Simulation summary

## orthorhombic Ra-Pd-Au compound Ra₂Pd₂Au in Cmcm, No. 63
r2SCAN results
unit-cell volume (Z = 4): 608.8 Å³

## monoclinic In₂TeSe in Cm, No. 8
r2SCAN+D3(BJ) results
remark: doubtful: it relaxed to a cell whose proportions differ from the given one's by over 8%
unit-cell volume: 240.4 Å³
number of formula units Z: 2

## monoclinic Ba-Mg-Zn-Ga compound BaMgZnGa₂ in C2, No. 5
MACE-MPA-0 (machine-learned potential) results
unit-cell volume (Z = 6): 735.1 Å³

## orthorhombic Zr-Ag-Zn compound Zr₂AgZn in Pmm2, No. 25
PBEsol results
unit-cell volume (4 atoms): 74.01 Å³

## monoclinic lead tantalum oxide Pb₅Ta₄O₁₅ in C2, No. 5
HSE06 results
unit-cell volume (48 atoms): 669.1 Å³

## monoclinic CuRhTeSe₃ in P2₁, No. 4
r2SCAN results
unit-cell volume: 240.7 Å³
number of atoms in the cell: 12
volume per atom: 20.06 Å³

## Ti2Mo2Rh in I4/mmm
r2SCAN results
unit-cell volume (10 atoms): 152.7 Å³

## hexagonal TiMoS₂Te₂ in P6̄m2, No. 187
LDA results
unit-cell volume (Z = 1): 121.1 Å³

## orthorhombic Li₂SrAsH in Cmcm, No. 63
WC results
unit-cell volume: 339.8 Å³
number of atoms in the cell: 20

## monoclinic lanthanum bismuth oxide LaBi₅O₉ in Cm, No. 8
r2SCAN+rVV10 results
unit-cell volume: 495.9 Å³
number of formula units Z: 2

## trigonal Sb₂TeSe in P3m1, No. 156
PBE+D3(BJ) results
unit-cell volume: 346.9 Å³
number of formula units Z: 3

## orthorhombic Li-Sr-Sn compound Li₂Sr₃Sn₅ in Cmcm, No. 63
r2SCAN results
unit-cell volume: 1151 Å³
number of atoms in the cell: 40